Computed values

Tl2AgFeF6 (R-3) was studied in r2SCAN+U shifted to the HSE06 gap, where its index of refraction at 589 nm for light polarized perpendicular to the c-axis equals 1.84 and its RI at 589 nm (along c) equals 1.86.